[r2SCAN+rVV10] rocksalt lanthanum monoarsenide (LaAs): isochoric heat capacity (50 K) = 20.0 J/(mol K), isochoric heat capacity (100 K) = 38.2 J/(mol K), isochoric heat capacity (200 K) = 46.6 J/(mol K), isochoric heat capacity (298 K) = 48.4 J/(mol K), isochoric heat capacity (600 K) = 49.4 J/(mol K), isochoric heat capacity (1000 K) = 49.8 J/(mol K)
[r2SCAN meta-GGA] TaVP4 in Cm: energy above hull = 23 meV/atom, cohesive energy = 5.05 eV/atom, states at Fermi level = 0.06 per eV per atom, unenhanced Sommerfeld coefficient = 0.78 mJ/(mol K²), density = 6.64 g/cm³, formation energy with spin-orbit coupling = -0.681 eV/atom
[PBEsol+DMFT] Mg2RuSn in P63/mmc: electronic heat capacity coefficient γ = 6.168 mJ/(mol K²)
[r2SCAN meta-GGA] Ti3Ni12Ga in P-6m2: energy above hull = 10 meV/atom, cohesive energy = 4.96 eV/atom, states at Fermi level = 0.52 per eV per atom, unenhanced Sommerfeld coefficient = 19.7 mJ/(mol K²), density = 8.43 g/cm³
[PBEsol+DMFT] NiCN2 (nickel cyanamide) in P6_3/mmc, on the lattice of PbCN2: electronic heat capacity coefficient γ = 12.316 mJ/(mol K²)
[r2SCAN meta-GGA] Ti5Si2As in I4/mcm: energy above hull = 15 meV/atom, cohesive energy = 5.31 eV/atom, states at Fermi level = 0.85 per eV per atom, unenhanced Sommerfeld coefficient = 16.08 mJ/(mol K²), density = 5.00 g/cm³
[r2SCAN meta-GGA] YGa3O6 in R3: mean linear thermal expansion coefficient at 300 K = 6.825 10⁻⁶/K, mean Grüneisen parameter at 300 K = 1.283, heat capacity at constant pressure at 300 K = 192.5 J/(mol K), entropy at 298.15 K = 180.5 J/(mol K)
[r2SCAN, quasi-harmonic to first order, at constant pressure, with the electrons' part, if any] NaBa3Nd3Si6O20 in Ama2: heat capacity at constant pressure at 300 K by r2SCAN = 591 J/(mol K)
[r2SCAN+rVV10] YBi2Cu2O4Se2 in I4/mmm: vibrational entropy (50 K) = 38 J/(mol K), vibrational entropy (100 K) = 112 J/(mol K), vibrational entropy (200 K) = 238 J/(mol K), vibrational entropy (298 K) = 329 J/(mol K), vibrational entropy (600 K) = 507 J/(mol K), vibrational entropy (1000 K) = 645 J/(mol K)
[r2SCAN meta-GGA] ScZrN2 in P4/mmm: energy above hull = 0.0 meV/atom, cohesive energy = 6.93 eV/atom, states at Fermi level = 0.21 per eV per atom, unenhanced Sommerfeld coefficient = 2.00 mJ/(mol K²), density = 5.83 g/cm³
[r2SCAN+rVV10] SrMg2Sb2 in P-3m1: vibrational entropy (50 K) = 23.5 J/(mol K), vibrational entropy (100 K) = 69.0 J/(mol K), vibrational entropy (200 K) = 138.5 J/(mol K), vibrational entropy (298 K) = 184.5 J/(mol K), vibrational entropy (600 K) = 269.5 J/(mol K), vibrational entropy (1000 K) = 332.5 J/(mol K)
[r2SCAN meta-GGA] LaRhSn3 in I4mm: energy above hull = 6 meV/atom, cohesive energy = 4.53 eV/atom, states at Fermi level = 0.34 per eV per atom, unenhanced Sommerfeld coefficient = 4.00 mJ/(mol K²), density = 7.91 g/cm³, formation energy with spin-orbit coupling = -0.701 eV/atom
[r2SCAN+rVV10] Cs3ThU2Te6 in C2/m: cohesive energy = 4.29 eV/atom, states at Fermi level = 0.34 per eV per atom, unenhanced Sommerfeld coefficient = 9.5 mJ/(mol K²), density = 6.42 g/cm³, formation energy with spin-orbit coupling = -1.289 eV/atom
[PBEsol+DMFT] Ni2AuGa in P4/mmm, -1.2% biaxial strain in the (001) plane: electronic heat capacity coefficient γ = 4.644 mJ/(mol K²)
[r2SCAN meta-GGA] MgHf4InC2 in P-6m2: energy above hull = 26 meV/atom, cohesive energy = 6.27 eV/atom, states at Fermi level = 0.39 per eV per atom, unenhanced Sommerfeld coefficient = 7.28 mJ/(mol K²), density = 10.16 g/cm³, formation energy with spin-orbit coupling = -0.679 eV/atom
[r2SCAN+U] NiPtO2 in R-3m: energy above hull = 2 meV/atom, states at Fermi level = 0.35 per eV per atom, unenhanced Sommerfeld coefficient = 3.28 mJ/(mol K²), density = 10.96 g/cm³, formation energy with spin-orbit coupling = -0.908 eV/atom
[r2SCAN meta-GGA] Sc3Mg2Ru in Cmmm: energy above hull = 10 meV/atom, cohesive energy = 3.92 eV/atom, states at Fermi level = 0.38 per eV per atom, unenhanced Sommerfeld coefficient = 5.40 mJ/(mol K²), density = 3.78 g/cm³
[r2SCAN+U] Sr3Mn2O6 in R-3c: vibrational entropy (50 K) = 12 J/(mol K), vibrational entropy (100 K) = 57 J/(mol K), vibrational entropy (200 K) = 156 J/(mol K), vibrational entropy (298 K) = 239 J/(mol K), vibrational entropy (600 K) = 411 J/(mol K), vibrational entropy (1000 K) = 547 J/(mol K)
[r2SCAN meta-GGA] ScFe4Ga in F-43m: energy above hull = 135 meV/atom, cohesive energy = 4.35 eV/atom, states at Fermi level = 1.05 per eV per atom, unenhanced Sommerfeld coefficient = 14.88 mJ/(mol K²), density = 6.78 g/cm³
[r2SCAN meta-GGA] Sc5Mg6Zr in Cmmm: energy above hull = 27 meV/atom, cohesive energy = 3.03 eV/atom, states at Fermi level = 0.88 per eV per atom, unenhanced Sommerfeld coefficient = 25.0 mJ/(mol K²), density = 2.77 g/cm³
[PBEsol+DMFT] Ca2CoPdZn in Imm2, on the lattice of Ca2IrPdZn: electronic heat capacity coefficient γ = 12.620 mJ/(mol K²)
[r2SCAN meta-GGA] MgAg2Au3 in Cmmm: energy above hull = 18 meV/atom, cohesive energy = 3.21 eV/atom, states at Fermi level = 0.27 per eV per atom, unenhanced Sommerfeld coefficient = 3.72 mJ/(mol K²), density = 13.26 g/cm³, formation energy with spin-orbit coupling = -0.258 eV/atom
[PBEsol+DMFT] ZrRh3 in R-3m: electronic heat capacity coefficient γ = 8.872 mJ/(mol K²)
[DFT-LDA] SrSe (strontium monoselenide) in P6_3/mmc: entropy at 298.15 K = 81.28 J/(mol K)